Within r²SCAN+rVV10, SrAgSb2 [Pnma] is found to have a ΔE_hull of 62 meV atom⁻¹, a cohesive energy E_c of 3.27 eV per atom, a total density of states (TDOS) at E_F of 0.53 per eV per atom, a bare linear specific-heat coefficient γ_b of 4.96 mJ/(mol K²), a theoretical density of 6.53 g/cm3 and a DFT+SOC formation energy of -0.596 eV per atom. TiTaAlC [P6₃mc] was studied in r²SCAN, where its ΔE_hull equals 0.0 meV atom⁻¹, its cohesive energy E_c equals 6.70 eV per atom, its total density of states (TDOS) at E_F equals 0.32 per eV per atom, its bare linear specific-heat coefficient γ_b equals 2.96 mJ/(mol K²), its theoretical density equals 7.94 g/cm3 and its DFT+SOC formation energy equals -0.735 eV per atom. Within r²SCAN, BaSr₆Ca₂ [C2/m] is found to have a ΔE_hull of 27 meV atom⁻¹, a cohesive energy E_c of 1.87 eV per atom, a total density of states (TDOS) at E_F of 0.85 per eV per atom, a bare linear specific-heat coefficient γ_b of 18.00 mJ/(mol K²) and a theoretical density of 2.51 g/cm3. Sr₂Cu₃ZnAl₄ [P4̄m2] was studied in r²SCAN, where its ΔE_hull equals 83 meV atom⁻¹, its cohesive energy E_c equals 3.35 eV per atom, its total density of states (TDOS) at E_F equals 0.46 per eV per atom, its bare linear specific-heat coefficient γ_b equals 10.8 mJ/(mol K²) and its theoretical density equals 4.59 g/cm3. Within r²SCAN, Cu3Zn [P63/mmc] is found to have a ΔE_hull of 0.0 meV atom⁻¹, a cohesive energy E_c of 3.36 eV per atom, a total density of states (TDOS) at E_F of 0.25 per eV per atom, a bare linear specific-heat coefficient γ_b of 2.36 mJ/(mol K²) and a theoretical density of 8.94 g/cm3. Er₄Co₃Ga₁₆ [P4/mmm] was studied in r²SCAN, where its ΔE_hull equals 0.0 meV atom⁻¹, its total density of states (TDOS) at E_F equals 0.16 per eV per atom, its bare linear specific-heat coefficient γ_b equals 9.0 mJ/(mol K²) and its theoretical density equals 8.44 g/cm3. Within r²SCAN, NiPd2Al3 [P4/mmm] is found to have a ΔE_hull of 34 meV atom⁻¹, a cohesive energy E_c of 4.75 eV per atom, a total density of states (TDOS) at E_F of 0.33 per eV per atom, a bare linear specific-heat coefficient γ_b of 4.62 mJ/(mol K²) and a theoretical density of 7.28 g/cm3. Ti₃Ag [Pm3̄n] was studied in r²SCAN, where its ΔE_hull equals 58 meV atom⁻¹, its cohesive energy E_c equals 4.21 eV per atom, its total density of states (TDOS) at E_F equals 1.05 per eV per atom, its bare linear specific-heat coefficient γ_b equals 9.88 mJ/(mol K²) and its theoretical density equals 6.20 g/cm3. Zr5Fe2Pt [I4/mcm] was studied in r²SCAN, where its ΔE_hull equals 106 meV atom⁻¹, its cohesive energy E_c equals 5.72 eV per atom, its total density of states (TDOS) at E_F equals 1.04 per eV per atom, its bare linear specific-heat coefficient γ_b equals 19.68 mJ/(mol K²), its theoretical density equals 8.31 g/cm3 and its DFT+SOC formation energy equals -0.287 eV per atom. ZrMo [Imma] was studied in r²SCAN, where its ΔE_hull equals 84 meV atom⁻¹, its cohesive energy E_c equals 5.67 eV per atom, its total density of states (TDOS) at E_F equals 0.91 per eV per atom, its bare linear specific-heat coefficient γ_b equals 4.32 mJ/(mol K²) and its theoretical density equals 8.24 g/cm3. Within r²SCAN, NbV6Mo12 [P-1] is found to have a ΔE_hull of 23 meV atom⁻¹, a cohesive energy E_c of 5.48 eV per atom, a total density of states (TDOS) at E_F of 0.54 per eV per atom, a bare linear specific-heat coefficient γ_b of 23.9 mJ/(mol K²) and a theoretical density of 9.06 g/cm3. Within r²SCAN, Li2Co12P7 [P-6] is found to have a ΔE_hull of 0.0 meV atom⁻¹, a cohesive energy E_c of 4.52 eV per atom, a total density of states (TDOS) at E_F of 0.35 per eV per atom, a bare linear specific-heat coefficient γ_b of 17.4 mJ/(mol K²) and a theoretical density of 6.72 g/cm3. YPt6B2 [P6/mmm] was studied in r²SCAN, where its ΔE_hull equals 0.0 meV atom⁻¹, its cohesive energy E_c equals 6.37 eV per atom, its total density of states (TDOS) at E_F equals 0.31 per eV per atom, its bare linear specific-heat coefficient γ_b equals 6.66 mJ/(mol K²), its theoretical density equals 14.45 g/cm3 and its DFT+SOC formation energy equals -0.718 eV per atom. MgPd6In [P-6m2] was studied in r²SCAN, where its ΔE_hull equals 24 meV atom⁻¹, its cohesive energy E_c equals 4.05 eV per atom, its total density of states (TDOS) at E_F equals 0.85 per eV per atom, its bare linear specific-heat coefficient γ_b equals 16.16 mJ/(mol K²) and its theoretical density equals 10.31 g/cm3. KMo₃Se₃ [P6₃/m] was studied in r²SCAN, where its ΔE_hull equals 0.0 meV atom⁻¹, its cohesive energy E_c equals 4.46 eV per atom, its total density of states (TDOS) at E_F equals 0.01 per eV per atom, its bare linear specific-heat coefficient γ_b equals 0.14 mJ/(mol K²) and its theoretical density equals 5.71 g/cm3. Within r²SCAN, CaZnGe [P6₃/mmc] is found to have a ΔE_hull of 28 meV atom⁻¹, a cohesive energy E_c of 3.07 eV per atom, a total density of states (TDOS) at E_F of 0.23 per eV per atom, a bare linear specific-heat coefficient γ_b of 1.65 mJ/(mol K²) and a theoretical density of 4.50 g/cm3. Within r²SCAN, Mg2Ni2Al [C2/c] is found to have a ΔE_hull of 94 meV atom⁻¹, a cohesive energy E_c of 3.53 eV per atom, a total density of states (TDOS) at E_F of 0.33 per eV per atom, a bare linear specific-heat coefficient γ_b of 3.95 mJ/(mol K²) and a theoretical density of 4.22 g/cm3. Within r²SCAN, Ta4Nb2Mo [P-1] is found to have a ΔE_hull of 38 meV atom⁻¹, a cohesive energy E_c of 7.22 eV per atom, a total density of states (TDOS) at E_F of 1.09 per eV per atom, a bare linear specific-heat coefficient γ_b of 17.99 mJ/(mol K²), a theoretical density of 13.52 g/cm3 and a DFT+SOC formation energy of -0.038 eV per atom. Within r²SCAN, Ba₃InGa₄ [C2/m] is found to have a ΔE_hull of 103 meV atom⁻¹, a cohesive energy E_c of 2.96 eV per atom, a total density of states (TDOS) at E_F of 0.52 per eV per atom, a bare linear specific-heat coefficient γ_b of 9.84 mJ/(mol K²) and a theoretical density of 5.35 g/cm3. Ta₂Mn₅AlB₂ [P4/mbm] was studied in r²SCAN, where its ΔE_hull equals 84 meV atom⁻¹, its cohesive energy E_c equals 5.15 eV per atom, its total density of states (TDOS) at E_F equals 0.37 per eV per atom, its bare linear specific-heat coefficient γ_b equals 8.8 mJ/(mol K²), its theoretical density equals 9.78 g/cm3 and its DFT+SOC formation energy equals -0.347 eV per atom. Within r²SCAN+rVV10, strontium monocarbide (SrC) [C2/m] is found to have a ΔE_hull of 71 meV atom⁻¹, a cohesive energy E_c of 4.92 eV per atom, a total density of states (TDOS) at E_F of 0.54 per eV per atom, a bare linear specific-heat coefficient γ_b of 2.56 mJ/(mol K²) and a theoretical density of 3.00 g/cm3. Within r²SCAN, V₆AuGa [C2/m] is found to have a ΔE_hull of 102 meV atom⁻¹, a cohesive energy E_c of 4.38 eV per atom, a total density of states (TDOS) at E_F of 0.76 per eV per atom, a bare linear specific-heat coefficient γ_b of 14.40 mJ/(mol K²), a theoretical density of 8.47 g/cm3 and a DFT+SOC formation energy of -0.113 eV per atom. Ti₆CuZn₅ [Cmmm] was studied in r²SCAN, where its ΔE_hull equals 39 meV atom⁻¹, its cohesive energy E_c equals 3.48 eV per atom, its total density of states (TDOS) at E_F equals 0.29 per eV per atom, its bare linear specific-heat coefficient γ_b equals 8.4 mJ/(mol K²) and its theoretical density equals 6.15 g/cm3. MoMn₂Ir [Imm2] was studied in r²SCAN, where its ΔE_hull equals 131 meV atom⁻¹, its cohesive energy E_c equals 4.98 eV per atom, its total density of states (TDOS) at E_F equals 0.42 per eV per atom, its bare linear specific-heat coefficient γ_b equals 3.92 mJ/(mol K²), its theoretical density equals 11.65 g/cm3 and its DFT+SOC formation energy equals -0.175 eV per atom.